DFT (r2SCAN) run on Tb3CuSiS7 (P63) finished: principal EFG component V_zz at the Cu site = 9.06 ×10²¹ V/m², Cu-site field-gradient asymmetry parameter = 0.00, modulus of the copper nuclear quadrupole coupling e²Qq/h = 48.2 MHz, highest pure quadrupole resonance frequency of copper = 24.1 MHz, principal EFG component V_zz at the Si site = -0.92 ×10²¹ V/m², Si-site field-gradient asymmetry parameter = 0.00
DFT (r2SCAN) run on Zr₃TcZn₂ (P4/mmm) finished: principal EFG component V_zz at the Tc site = 3.30 ×10²¹ V/m², Tc-site field-gradient asymmetry parameter = 0.00, modulus of the technetium nuclear quadrupole coupling e²Qq/h = 10.3 MHz, highest pure quadrupole resonance frequency of technetium = 1.72 MHz, principal EFG component V_zz at the Zn site = 0.62 ×10²¹ V/m², Zn-site field-gradient asymmetry parameter = 0.00